First-principles data

Q: What does r²SCAN give for the zirconium selenide Zr₂Se in Cmcm, no. 63?
A: The electronic density of states near the Fermi level (within about 0.4 eV) is 0.557 states/eV per atom and the Γ-point frequency of the computational cell's topmost phonon branch is 243.5 cm⁻¹.

Task: estimate the MACE-MPA-0 (machine-learned potential) result for the scandium aluminum nitride Sc₆AlN₇ in Immm, no. 71.
Answer: min. optical phonon freq. at Γ (imag. as negative) -102.0 cm⁻¹

Q: What does HSE06 give for FeCl3 in P312?
A: The calculated electronic band gap of a single layer is 2.87 eV.

Q: What does SG4 give for Hf₂ZrRh intermetallic in P4/mmm, no. 123 (+0.8% uniaxial strain along [110])?
A: The min. optical phonon freq. at Γ (imag. as negative) is 81.40 cm⁻¹.

Q: What does r²SCAN give for Ni2PtSi in I4/mcm?
A: The density is 11.83 g cm⁻³, the signed distance to the hull of all other phases (positive above) is 19 meV/atom, the cohesive energy per atom is 5.40 eV/atom and the electronic DOS g(EF) is 0.27 per eV per atom.

Q: What does r2SCAN+U give for FeSr₂GeO₆ in Fm3̄m, no. 225?
A: The 450 nm reflectance is 19 %, the 550 nm reflectance is 11 %, the 633 nm reflectance is 8 % and the 650 nm reflectance is 7 %.

Q: What does r²SCAN give for the 99Ru Mössbauer spectrum of La6RuIr2Pt in R3?
A: The δIS (Ru, rel. to Ru metal) is 0.19 mm/s, the quadrupolar coupling constant at the Ru nucleus is -0.35 mm/s, the principal component of the electric field gradient at the ruthenium site is -4.54 ×10²¹ V/m² and the ηQ(Ru) is 0.00.

Q: What does r2SCAN+U give for CoPdF6 in R-3 (at 600 K)?
A: The percentage ratio of third-order to harmonic forces under classical thermal sampling is 25, the Γ_4ph as a percentage of Γ_total for heat-carrying phonons is 14 and the coherence contribution to lattice thermal conductivity in percent is 9.

Q: What does r2SCAN+rVV10 give for Cu₂Ge₂Te₃ in R3, no. 146?
A: The magnetization M is 0.00 μB/atom.

Task: estimate the r²SCAN result for Ba2Mg3Pd2 in C2/m.
Answer: elastic shear modulus 17.3 GPa, modulus of elasticity 44.8 GPa, Poisson's ratio 0.29, density 4.86 g cm⁻³, bulk modulus of elasticity 35.3 GPa and universal anisotropic index 0.55

Q: What does r2SCAN+U give for the thallium tungsten fluoride Tl₃WF₇ in R3m, no. 160?
A: The B/G ratio is 3.72, the longitudinal sound velocity vL is 2.40 km s⁻¹, the transverse wave speed cT is 1.07 km s⁻¹, the average speed of sound is 1.20 km s⁻¹, the Debye temperature is 135 K and the minimum lattice thermal conductivity κ_min is 0.36 W/m-K.

Q: What does r2SCAN with HSE06 band edges give for interstitial H in Bi6SeO12 in R-3 (in equilibrium with the phases into which the crystal would decompose) (remark: further charges may be stable)?
A: The defect formation energy at the valence band maximum (q = +1) is -0.96 eV and the defect formation energy at the valence band maximum (q = -1) is 1.69 eV.

Q: What does r²SCAN give for Pd₃Cu₃Au₂ intermetallic in Cmmm, no. 65 (+1% biaxial strain in the (001) plane)?
A: The average volume per atom is 14.5 A^3/atom.

Q: What does r²SCAN give for the lanthanum yttrium oxide La₅Y₃O₁₂ in I2₁2₁2₁, no. 24?
A: The F_vib(50 K) is 51 meV/atom, the F_vib(100 K) is 49 meV/atom, the F_vib(200 K) is 38 meV/atom, the F_vib(298 K) is 18 meV/atom, the F_vib(600 K) is -83 meV/atom and the F_vib(1000 K) is -274 meV/atom.

Q: What does HSE06 + SOC give for As2TeSe2 in R3m?
A: The intrinsic electron or hole concentration at 600 K is 5.3e+16 cm⁻³ and the intrinsic electron or hole concentration at 900 K is 1.2e+18 cm⁻³.

Task: estimate the r2SCAN+rVV10 result for IrLa₄PSe₂ in P2/m, no. 10.
Answer: bandgap calculated with spin–orbit coupling (SOC) 0.00 eV

Q: What does r2SCAN+rVV10 give for the sodium yttrium mercury chloride NaYHgCl₆ in P3̄1c, no. 163?
A: The principal component of the electric field gradient at the sodium site is 0.027 ×10²¹ V/m², the ηQ(Na) is 0.00, the Na NQCC (absolute value) is 0.068 MHz, the highest Na NQR frequency is 0.034 MHz, the principal component of the electric field gradient at the yttrium site is 0.47 ×10²¹ V/m² and the ηQ(Y) is 0.00.

Task: estimate the r2SCAN+U result for MoRb₂Cl₂F₄ in C2/m, no. 12.
Answer: electron effective mass for density of states calculations 14 m0, CB effective density of states at room temperature 1.3e+21 cm⁻³, gap to the next-higher conduction band in the same spin channel 1.05 eV, hole effective mass mp* 18 m0, valence-band density-of-states effective mass 10 m0 and effective density of states in the valence band at room temperature 8.1e+20 cm⁻³

Task: estimate the r2SCAN+rVV10 shifted to the HSE06 gap result for C₁₄H₁₀Au₂CuN₆ in P2₁/c, no. 14.
Answer: photon energy hν at the 1 per micron onset of direct absorption 4.58 eV, calculated onset–gap separation (E_onset − E_gap) 0.61 eV, photon energy hν at the 10 per micron onset of direct absorption 5.80 eV, direct-transition absorption coefficient α(589 nm) 0.00 per μm and ideal PCE at 0.5 μm absorber thickness (direct transitions only) 0.0 %

Task: estimate the r²SCAN result for the calcium chromium nitride Ca₂CrN₃ in P1̄, no. 2.
Answer: rms vibrational amplitude of Ca in the a direction at 298 K 0.097 angstrom, RMS atomic displacement (Ca, b axis, 298 K) 0.079 angstrom, u_rms,∥c(Ca, 298 K) 0.081 angstrom, rms vibrational amplitude of Cr in the a direction at 298 K 0.068 angstrom, RMS atomic displacement (Cr, b axis, 298 K) 0.061 angstrom and u_rms,∥c(Cr, 298 K) 0.061 angstrom

When Li2WO4 (R-3) is measured, the optical gap is 4.1 eV (direct allowed Tauc fit, UV-Vis Kubelka-Munk Tauc plot).
Task: estimate the r2SCANh result for lithium tungstate (Li₂WO₄) in C2, no. 5.
Answer: calculated bandgap 4.37 eV

Task: estimate the r2SCAN+U result for MgMnB2O5 in P-1 (at 600 K).
Answer: percentage ratio of third-order to harmonic forces under classical thermal sampling 19, Γ_4ph as a percentage of Γ_total for heat-carrying phonons 19 and coherence contribution to lattice thermal conductivity in percent 25

Q: What does r²SCAN give for Y₆Ag₅Ga intermetallic in Cmmm, no. 65?
A: The principal component of the electric field gradient at the gallium site is -1.15 ×10²¹ V/m², the ηQ(Ga) is 0.46, the Ga NQCC (absolute value) is 4.75 MHz and the highest Ga NQR frequency is 2.46 MHz.

Task: estimate the r2SCAN shifted to the HSE06 gap result for Y₅As₂O₁₀Cl in C2/m, no. 12.
Answer: refractive index in the long-wavelength limit 1.99, high-frequency relative permittivity 3.96, refractive index at 589 nm 2.03, long-wavelength Δn 0.077, optical anisotropy Δn (589 nm) 0.084 and Abbe value 33